Compound & Space group & Method & Result \\
\hline
PdRuCl6 & C2/m & r²SCAN + spin-orbit coupling & Pd orbital moment for magnetization along [−0.02 −0.01 1] 0.005 Bohr magnetons \\
TiTaNi14 & P4/mmm & r²SCAN + spin-orbit coupling & orbital magnetic moment of titanium with spins along the a axis -0.003 Bohr magnetons \\
FePt$_4$CuGa$_2$ & P4/mmm, no. 123 & r²SCAN + spin-orbit coupling & m$_{orb}$(Pt) for M ∥ c 0.020 Bohr magnetons \\
MnCo$_4$Ge$_6$ & I-42m, no. 121 & r²SCAN + spin-orbit coupling & m$_{orb}$(Co) for M ∥ c 0.008 Bohr magnetons; orbital magnetic moment of cobalt with spins along the a axis 0.006 Bohr magnetons \\
AuCrS2 & R-3m & r²SCAN + spin-orbit coupling & orbital magnetic moment of chromium with spins along the a axis -0.022 Bohr magnetons \\
LaMoMnSi$_2$ & I-4m2, no. 119 & r²SCAN + spin-orbit coupling & m$_{orb}$(Mo) for M ∥ c -0.031 Bohr magnetons \\
BaCoSb2 & Cmcm & r²SCAN + spin-orbit coupling & Co orbital moment for magnetization along [−0.03 0.04 1] 0.118 Bohr magnetons \\
NiRh$_5$Ga$_4$ & P4/mmm, no. 123 & r²SCAN + spin-orbit coupling & m$_{orb}$(Ni) for M ∥ c 0.087 Bohr magnetons; orbital magnetic moment of nickel with spins along the a axis 0.080 Bohr magnetons \\
TaVRhIr & I-4m2, no. 119 & r²SCAN + spin-orbit coupling & V orbital moment for magnetization along the b axis -0.017 Bohr magnetons; Rh orbital moment for magnetization along the b axis 0.003 Bohr magnetons \\
ordered ZrFeIrGa$_{0.5}$Al$_{0.5}$ & P-4m2, no. 115 & r²SCAN + spin-orbit coupling & m$_{orb}$(Ir) for M ∥ c 0.020 Bohr magnetons \\
Mn2Co2Pd2GaAl & P-4m2 & r²SCAN + spin-orbit coupling & m$_{orb}$(Co) for M ∥ c 0.041 Bohr magnetons; orbital magnetic moment of cobalt with spins along the a axis 0.041 Bohr magnetons \\
Cr$_2$RhPt & I-4m2, no. 119 & r²SCAN + spin-orbit coupling & m$_{orb}$(Rh) for M ∥ c 0.036 Bohr magnetons; m$_{orb}$(Pt) for M ∥ c -0.050 Bohr magnetons; orbital magnetic moment of rhodium with spins along the a axis 0.039 Bohr magnetons \\
RbPbCrCl$_6$ & P312, no. 149 & r²SCAN + spin-orbit coupling & orbital moment μ$_L$ of Cr with magnetisation parallel to [210] -0.022 Bohr magnetons \\
Sc$_2$FeRh & P4/mmm, no. 123 & r²SCAN + spin-orbit coupling & m$_{orb}$(Sc) for M ∥ c -0.002 Bohr magnetons; m$_{orb}$(Rh) for M ∥ c -0.001 Bohr magnetons; orbital magnetic moment of scandium with spins along the a axis -0.002 Bohr magnetons; orbital magnetic moment of rhodium with spins along the a axis 0.010 Bohr magnetons \\
Cr$_2$RhIr & Pmmm, no. 47 & r²SCAN + spin-orbit coupling & orbital magnetic moment of chromium with spins along the a axis 0.023 Bohr magnetons; m$_{orb}$(Cr) for M ∥ c 0.025 Bohr magnetons \\
Co2Rh7 & P-31m & r²SCAN + spin-orbit coupling & m$_{orb}$(Co) for M ∥ c 0.094 Bohr magnetons; orbital moment μ$_L$ of Co with magnetisation parallel to [1 −1 0] 0.081 Bohr magnetons \\
Co$_3$AuAl$_4$ & P4/mmm, no. 123 & r²SCAN + spin-orbit coupling & orbital magnetic moment of gold with spins along the a axis 0.014 Bohr magnetons \\
ZrNiRhPd & Pmmm & r²SCAN + spin-orbit coupling & Pd orbital moment for magnetization along the b axis 0.006 Bohr magnetons \\
BaScCo4P4 & P4/mmm & r²SCAN + spin-orbit coupling & m$_{orb}$(Sc) for M ∥ c 0.003 Bohr magnetons \\
CsCu$_2$TcCl$_8$ & C2/m, no. 12 & r²SCAN + spin-orbit coupling & Cu orbital moment for magnetization along [0.45 0 1] 0.005 Bohr magnetons; Tc orbital moment for magnetization along [0.45 0 1] -0.027 Bohr magnetons; orbital moment μ$_L$ of Cu with magnetisation parallel to [3 0 −1] 0.058 Bohr magnetons; orbital moment μ$_L$ of Tc with magnetisation parallel to [3 0 −1] -0.026 Bohr magnetons \\
AcFePtO$_6$ & P312, no. 149 & r²SCAN + spin-orbit coupling & m$_{orb}$(Fe) for M ∥ c 0.063 Bohr magnetons; m$_{orb}$(Pt) for M ∥ c 0.003 Bohr magnetons; m$_{orb}$(O) for M ∥ c 0.004 Bohr magnetons; orbital moment μ$_L$ of Fe with magnetisation parallel to [1 −1 0] 0.027 Bohr magnetons; orbital moment μ$_L$ of Pt with magnetisation parallel to [1 −1 0] 0.011 Bohr magnetons; orbital moment μ$_L$ of O with magnetisation parallel to [1 −1 0] 0.003 Bohr magnetons \\
Y2Co3Ni & R-3m & r²SCAN + spin-orbit coupling & m$_{orb}$(Y) for M ∥ c -0.003 Bohr magnetons; m$_{orb}$(Co) for M ∥ c 0.068 Bohr magnetons; m$_{orb}$(Ni) for M ∥ c 0.011 Bohr magnetons; orbital magnetic moment of cobalt with spins along the a axis 0.063 Bohr magnetons \\
Cu$_6$FeGeSe$_8$ & F-43m, no. 216 & r²SCAN + spin-orbit coupling & orbital magnetic moment of copper with spins along the a axis 0.007 Bohr magnetons; orbital magnetic moment of iron with spins along the a axis 0.063 Bohr magnetons \\
ZrCo2Ni4 & I4/mmm & r²SCAN + spin-orbit coupling & m$_{orb}$(Co) for M ∥ c 0.075 Bohr magnetons; m$_{orb}$(Ni) for M ∥ c 0.028 Bohr magnetons; orbital magnetic moment of cobalt with spins along the a axis 0.067 Bohr magnetons; orbital magnetic moment of nickel with spins along the a axis 0.027 Bohr magnetons \\